| formula | space group | functional | result |
|---|---|---|---|
| monoclinic Mo4SSe2Te5 | Cm | DFT-LDA | volume of the conventional unit cell 530.9 Å³; number of atoms in the cell 24; volume per atom 22.12 Å³ |
| trigonal CdMgSSe | P3m1 | r2SCAN+rVV10 | cell volume 101.7 Å³; number of formula units Z 1 |
| tetragonal CInSc2Y | P4/mmm | r2SCAN meta-GGA | conventional cell volume (5 atoms) 102.3 Å³; volume per atom 20.46 Å³ |
| SrRh2Sb2 | I4/mmm | r2SCAN+rVV10 | unit cell volume (Z = 2) 225.0 Å³ |